{"compound": "Sc₄BiSbTe₂", "space_group": "P2/m", "method": "r²SCAN+rVV10", "interband contribution to ε2 at 3 eV": 11, "interband contribution to ε2 at 5 eV": 8.0}
{"compound": "LaAuAl₂", "space_group": "Cmcm", "method": "r2SCAN", "interband contribution to ε2 at 3 eV": 14, "interband contribution to ε2 at 5 eV": 7.6}
{"compound": "Sr₂Zn₂Si", "space_group": "C2/m", "method": "r2SCAN", "interband contribution to ε2 at 0.5 eV": 40, "interband contribution to ε2 at 0.75 eV": 22, "interband contribution to ε2 at 1 eV": 17, "interband contribution to ε2 at 1.25 eV": 19, "interband contribution to ε2 at 1.5 eV": 18, "interband contribution to ε2 at 2 eV": 14}
{"compound": "Mg₂Ga₆Al", "space_group": "Amm2", "method": "r2SCAN", "interband contribution to ε2 at 3 eV": 7.1, "interband contribution to ε2 at 5 eV": 1.5}
{"compound": "SmAgSi", "space_group": "P-62m", "method": "r2SCAN", "interband contribution to ε2 at 0.5 eV": 21, "interband contribution to ε2 at 0.75 eV": 16, "interband contribution to ε2 at 1 eV": 20, "interband contribution to ε2 at 1.25 eV": 23, "interband contribution to ε2 at 1.5 eV": 21, "interband contribution to ε2 at 2 eV": 18}
{"compound": "Au₄InP₁₀", "space_group": "R3m", "method": "r2SCAN", "interband contribution to ε2 at 3 eV": 15, "interband contribution to ε2 at 5 eV": 12}
{"compound": "Ca₂IrGa₂", "space_group": "C2/m", "method": "r2SCAN", "interband contribution to ε2 at 3 eV": 9.1, "interband contribution to ε2 at 5 eV": 5.1}
{"compound": "NiAuSn₆", "space_group": "R3̄", "method": "r2SCAN", "interband contribution to ε2 at 3 eV": 10, "interband contribution to ε2 at 5 eV": 3.3}